crystal & symmetry & theory & remark & result \\
\hline
TiV₂Se₆ & C2/m & DFT (LDA) & - & total magnetization per formula unit 1.93 μ_B \\
ZnMnSe2 & P3m1 & DFT-PBE & other calculations of this phase find no net moment & total magnetization per formula unit 5.0 μ_B \\
KSc(SO₄)₂ & P3̄m1 & DFT-HSE06 & - & total magnetization per formula unit 0.00 μ_B \\
full-Heusler Li₂TlBi & - & r2SCAN+rVV10 & - & total spin moment per formula unit 0.00 μB \\
GdAl₂Ge₂ & P3̄m1 & DFT-r2SCAN & - & total magnetic moment per formula unit 7.17 μB \\
Hf₄ZrMnSb₂ & I4/mcm & DFT-r2SCAN & - & net moment per formula unit 1.8 μB \\
Ta₄MoC₅ & I4/m & DFT-r2SCAN & - & total magnetic moment 0.00 μB per formula unit \\
Ru2Se3S & P21 & DFT-HSE06 & - & total spin moment per formula unit 0.00 μB \\